DFT results

Cd3HgS2Te2 (P3m1) by LAK => computed Eg (direct) 0.207 eV
InGa4P2As3 (R3m), +2.4% biaxial strain in the (0001) plane by r2SCAN => computed Eg (direct) 0.725 eV